Computed values

formula, symmetry, case, functional, average phonon linewidth-to-frequency ratio at 300 K from the r2SCAN Boltzmann transport equation with the mass of one element modified [%], coherence fraction κC/(κP + κC) at 300 K from r2SCAN BTE calculations with one element's mass modified [%], "Γ_4ph/Γ_total of heat-carrying phonons at 300 K (r2SCAN, BTE, mass of one element changed) [%]", phonon MFP at 50% κL accumulation at 300 K from the r2SCAN BTE with the atomic mass of one element modified [nm]
tetragonal gadolinium bismuth telluride GdBiTe, No. 129, "temperature: 300, grain: 50, mass of: Te, mass: 16.0", "Boltzmann equation in r²SCAN, with Te's mass set to 16", 1.91, 2.13, 12.6, 17.7
rhombohedral barium tin phosphide BaSn₂P₂, No. 166, "temperature: 300, mass of: P, mass: 75.0", "Boltzmann equation in r²SCAN+rVV10, with P's mass set to 75", 1.35, 3.16, 6.0, 21.3